DFT results

| compound | symmetry | theory | result |
|---|---|---|---|
| orthorhombic InEu2 | Pnma | PBE | unit-cell volume (Z = 4) 404.5 Å³ |
| rhombohedral Zn2CdMg2O5 | R3m | PBE | unit-cell volume (hexagonal axes) 394.5 Å³; number of atoms in the cell 30; volume per atom 13.15 Å³ |
| monoclinic CdSbO2Cl | P2_1/m | r²SCAN+rVV10 | unit-cell volume 177.6 Å³; number of atoms in the cell 10 |
| SnMoO2F6 | Amm2 | r²SCAN+U+rVV10 | unit-cell volume (Z = 2) 250.6 Å³ |
| rhombohedral Bi2Hg3Sb2 | R-3m | r²SCAN+D4 | unit-cell volume (hexagonal axes, 21 atoms) 640.1 Å³ |
| GeC | Cm | r2SCAN | unit-cell volume (Z = 10) 240.5 Å³ |
| monoclinic Cr2FeRbO8 | C2/m | r2SCAN | unit-cell volume 380.9 Å³; number of formula units Z 2 |
| orthorhombic Ag3SF2 | Immm | r2SCAN | unit-cell volume 190.9 Å³; number of atoms in the cell 12; volume per atom 15.91 Å³ |